{"formula": "dimolybdenum phosphide", "sg": "#58", "case": "(421) surface plane", "xc": "RPBE", "remark": "on (421), next to Mo, at a higher saddle than the lowest, with the bond at 1.20 Å", "transition-state energy for splitting N2 in RPBE [eV]": -0.12}